Simulation summary

GaTiCl6 (R-3) by PBEsol => formation energy from the elements -1.33 eV atom⁻¹
PtFeCaSi2 (I-4m2) by MS1 => formation energy from the elements -0.62 eV atom⁻¹
Ni6GeAs (P4/mmm) by r2SCAN => formation energy from the elements -0.18 eV atom⁻¹
CaPd2In7 (I4/mmm) by r2SCAN => formation energy from the elements -0.47 eV atom⁻¹
dipotassium manganese tetrafluoride (I4/mmm) by PBEsol => formation energy from the elements -2.54 eV atom⁻¹
ferruccite (NaBF4) (Cmcm) by HSE06 => formation energy from the elements -3.10 eV atom⁻¹; vs observed: formation enthalpy = -1844.7 kJ/mol (298 K)
MnLaSbO6 (P312) by MS0 => formation energy from the elements -2.48 eV atom⁻¹
LaSeO3H (P2_1/m) by r2SCAN => formation energy from the elements -1.65 eV atom⁻¹
ZnCuCa (Imm2) by r2SCAN => formation energy from the elements -0.20 eV atom⁻¹
CaBa (P4/nmm) by r2SCAN => formation energy from the elements 0.03 eV atom⁻¹
InNi2Cu2Zr (P-4m2) by r2SCAN => formation energy from the elements -0.28 eV atom⁻¹
Ti3GeO8 (P-4m2) by r2SCAN => formation energy from the elements -2.92 eV atom⁻¹